Simulation summary

BaSr3Cu8O16 (barium strontium copper oxide) [Cmmm]; r2SCAN; magnetic moment: 0.00 μB per atom
CuMoCl4 (copper molybdenum chloride) [P21/c]; r²SCAN+U+rVV10; magnetic moment: 0.00 μB per atom
Cs2PbHgF6 (cesium lead mercury fluoride) [Fm-3m]; r2SCAN; magnetic moment: 0.00 μB per atom
Th6Mn23-type Zr6Fe23 [Fm-3m]; r2SCAN; magnetic moment: 1.74 μB per atom
NaZn4As3 [P-3m1]; r2SCAN; magnetic moment: 0.00 μB per atom
Br2 Cs1 I1 [Pbam]; r²SCAN+rVV10; magnetic moment: 0.00 μB per atom
Al1 C2 Ge1 V4 [P-6m2]; r2SCAN; magnetic moment: 0.00 μB per atom
Cs2RuO3 (cesium ruthenium oxide) [P-62c]; r2SCAN; magnetic moment: 0.00 μB per atom
Y3Pd [Pnma]; r2SCAN; magnetic moment: 0.18 μB per atom
CsBiF4 (cesium bismuth fluoride) [P21/c]; rev-vdW-DF2; magnetic moment: 0.00 μB per atom
ThGa2C2 (thorium gallium carbide) [P-3m1]; vdW-DF3-opt2; magnetic moment: 0.00 μB per atom
Y2Cu2Cd intermetallic [Cmmm]; r2SCAN; magnetic moment: 0.00 μB per atom
ThPaPt2 [P21/c]; r2SCAN (remark: the magnetic order is undecided); magnetic moment: 0.00 μB per atom
ordered Rb0.2Li0.8Br [C2]; r2SCAN; magnetic moment: 0.00 μB per atom
Lu2S3 [Pnma]; r2SCAN; magnetic moment: 0.00 μB per atom
Al1 C2 N1 Ti2 V2 [P63/mmc]; r2SCAN; magnetic moment: 0.00 μB per atom